r²SCAN run on chalcopyrite CuInS2 (I-42d) finished: magnetic moment = 0.00 μB/formula unit
r2SCAN+rVV10 run on cubic K24Mg3InI32 (Fm-3m) finished: net magnetic moment = 0.00 μB/formula unit
r²SCAN run on monoclinic Lu2TcO5 (C2/m) finished: total magnetic moment = 2.0 μB per formula unit
r²SCAN run on triclinic Na4TeO5 (P-1) finished: magnetic moment per formula unit = 0.00 μB
HSE run on rock-salt PbSe (Fm-3m) finished: net magnetic moment = 0.00 μB per formula unit
r2SCAN+U run on orthorhombic CaMn2PtO6 (Cmmm) (remark: the magnetic order is undecided) finished: net magnetic moment = 6.12 μB per formula unit
r2SCAN+rVV10 run on trigonal LiSrMgN2 (P3m1) finished: net magnetic moment = 1.0 μB/formula unit
M06-SX run on CsRb3RhO4 (Cm) (remark: another spin order may be lower) finished: magnetic moment = 3.00 μB/formula unit